Simulation summary

PBEsol+DMFT predicts that tetragonal Pd5Au2Te [I4/mmm, No. 139] has a Sommerfeld coefficient γ of 11.656 mJ/(mol K²).
r²SCAN gives tetragonal La2Pt4Al3Sn [P-4m2, No. 115] an energy above hull (E_hull) of 25 meV atom⁻¹, a cohesive energy of the solid of 5.61 eV per atom, a total DOS at the Fermi energy of 0.52 per eV per atom, a Sommerfeld constant without mass enhancement of 12.3 mJ/(mol K²), a density of 10.3 g/cm³ and a SOC-corrected formation energy of -1.129 eV per atom.
r²SCAN predicts that cubic ZrTi3N4 [Pm-3m, No. 221] has a C_V,m at 50 K of 12.0 J/(mol K), a C_V,m at 100 K of 53.6 J/(mol K), a C_V,m at 200 K of 118.4 J/(mol K), a C_V,m at 298 K of 152.8 J/(mol K), a C_V,m at 600 K of 185.6 J/(mol K) and a C_V,m at 1000 K of 194.4 J/(mol K).
r2SCAN+rVV10 gives amorphous Ta43Zr43Y14 oxide (remark: a learned potential made the glass) a S_vib at room temperature of 2.38 k_B per atom and a ZPVE of 69.2 meV atom⁻¹.